{"formula": "Ba2Al", "sg": "C2/m", "xc": "vdW-DF3-opt2", "density [g/cm³]": 3.70, "energy above competing phases [meV/atom]": 71, "states at Fermi level [per eV per atom]": 1.63}